First-principles data

crystal, symmetry, theory, shear modulus [GPa], Young modulus [GPa], transverse contraction ratio, volumetric mass density [g/cm³], bulk modulus B [GPa], A_U
Hf2CrPt9, "P4/mmm, #123", r²SCAN, 103, 270, 0.31, 19.1, 242, 0.34